Bi2Po2S [R-3m] by r²SCAN+rVV10 => conventional cell volume (hexagonal axes) 495.0 Å³, number of formula units Z 3
AuInGa2O6 [Cm] by r²SCAN => conventional cell volume (Z = 2) 248.4 Å³
Nb₂C (niobium subcarbide) [No. 164] by r²SCAN => conventional cell volume 42.32 Å³, number of atoms in the cell 3
In₄Al₃P₇ [No. 160] by PBE => conventional cell volume (hexagonal axes) 1005 Å³, number of formula units Z 3
C₆Br₂F₄ [No. 14] by r²SCAN+rVV10 => conventional cell volume (48 atoms) 726.2 Å³
AsSeF [P21] by SevenNet-0+D3(BJ) (machine-learned potential) => conventional cell volume 120.9 Å³, number of atoms in the cell 6
MoSiC₂ [No. 115] by PBEsol => conventional cell volume 47.09 Å³, number of formula units Z 1
SnGe3Se4 [Pm] by rVV10 => conventional cell volume (8 atoms) 207.5 Å³
Ag₂HfBr₅Cl [No. 8] by r²SCAN+rVV10 => conventional cell volume 506.9 Å³, number of formula units Z 2
In₂GaPSb₂ [No. 12] by PET-MAD-S 1.6 (machine-learned potential) => conventional cell volume 623.6 Å³, number of formula units Z 4
GeF₃ [No. 221] by r²SCAN => conventional cell volume 61.64 Å³, number of formula units Z 1, volume per atom 15.41 Å³
LiCdH₂ [No. 123] by SevenNet-l3i5 (machine-learned potential) => conventional cell volume (Z = 1) 44.50 Å³